Computed values

Formula	Space group	Functional	Result
Cr3Al2CuSe8	R3m	r²SCAN	distance between the nearest copper and selenium atoms 2.40 Å; distance between the nearest aluminum and selenium atoms 2.41 Å; distance between the nearest chromium and selenium atoms 2.50 Å
Ni12CaP6	R-3m	r²SCAN	distance between the nearest nickel and phosphorus atoms 2.19 Å; distance between the nearest calcium and phosphorus atoms 3.34 Å
OsCaTl2O6	C2/m	r²SCAN	distance between the nearest osmium and oxygen atoms 1.85 Å; distance between the nearest calcium and oxygen atoms 2.33 Å; distance between the nearest thallium and oxygen atoms 2.79 Å
Bi2MgPdO6	P21/c	r²SCAN	distance between the nearest palladium and oxygen atoms 2.00 Å; distance between the nearest magnesium and oxygen atoms 2.08 Å; distance between the nearest bismuth and oxygen atoms 2.34 Å